Calculated properties

Within PET-OMAD-S (machine-learned potential), SrAlSiH (P3m1) is found to have a volume of the unit cell of 73.48 Å³ and a number of atoms in the cell of 4.

Within rev-vdW-DF2, InGa3Al2Te6 (Cm) is found to have a volume of the unit cell (Z = 2) of 760.6 Å³.

Li2HfBr6 (P-31c) was studied in r2SCAN+rVV10, where its volume of the unit cell equals 474.8 Å³ and its number of formula units Z equals 2.

HfMo3N2 (P4mm) was studied in PET-OMat-S (machine-learned potential), where its volume of the unit cell (Z = 1) equals 75.78 Å³.

Within GGA-PBEsol, Ag4Zn (C2/m) is found to have a volume of the unit cell (Z = 2) of 161.2 Å³ and a volume per atom of 16.12 Å³.

Within r²SCAN, PbGeSi4 (P3m1) is found to have a volume of the unit cell (Z = 1) of 140.5 Å³.

Within LDA, MgCdSn2O4 (P4mm) is found to have a volume of the unit cell of 131.8 Å³ and a number of atoms in the cell of 8.

Within revTPSS, Ni2TiIn (Fm-3m) is found to have a volume of the unit cell (16 atoms) of 219.5 Å³ and a volume per atom of 13.72 Å³.

Within vdW-DF3-opt2, AgBr8 (C2/m) is found to have a volume of the unit cell (Z = 2) of 531.4 Å³.

Within r²SCAN, Tl2Te3 (Pbam) is found to have a volume of the unit cell (Z = 2) of 364.2 Å³ and a volume per atom of 36.42 Å³.

TaSeS (Cm) was studied in rVV10, where its volume of the unit cell (24 atoms) equals 519.0 Å³.

Within r²SCAN, fcc Ti is found to have a volume of the unit cell of 69.48 Å³ and a number of atoms in the cell of 4.

Within MACE-MPA-0 (machine-learned potential), Sr2Ca2Sb2Te (I4/mmm) is found to have a volume of the unit cell (14 atoms) of 546.1 Å³.

ZnCd3S4 (P-43m) was studied in GGA-PBEsol, where its volume of the unit cell equals 185.7 Å³ and its number of atoms in the cell equals 8.

TaSbO5 (P2/m) was studied in MACE-MPA-0 (machine-learned potential) (remark: doubtful), where its volume of the unit cell (Z = 2) equals 199.8 Å³.

YbSe2 (P4/nmm) was studied in r²SCAN, where its volume of the unit cell equals 136.4 Å³ and its number of atoms in the cell equals 6.

TaRuSb (F-43m) was studied in r²SCAN, where its volume of the unit cell equals 233.0 Å³, its number of atoms in the cell equals 12 and its volume per atom equals 19.42 Å³.

Within r²SCAN, AlInGaAs3 (Cc) is found to have a volume of the unit cell (Z = 4) of 588.9 Å³.

Within r²SCAN, Th(CN2)2 (I4/mmm) is found to have a volume of the unit cell of 188.3 Å³ and a number of atoms in the cell of 14.

Within r²SCAN, FeSiS3 (R3c) is found to have a volume of the unit cell (hexagonal axes, 30 atoms) of 446.7 Å³ and a volume per atom of 14.89 Å³.

LiF (Fm-3m) was studied in GGA-PBEsol, where its volume of the unit cell equals 66.52 Å³, its number of atoms in the cell equals 8 and its volume per atom equals 8.315 Å³.

Within HSE06, Pb2InSbO6 (R3) is found to have a volume of the unit cell (hexagonal axes, 30 atoms) of 413.4 Å³.

Within OFR2, Heusler Co2FeGe (Fm-3m) is found to have a volume of the unit cell (16 atoms) of 182.6 Å³.

Within HSE06, Lu3Si2N3O4 (I-4m2) is found to have a volume of the unit cell of 242.7 Å³ and a number of formula units Z of 2.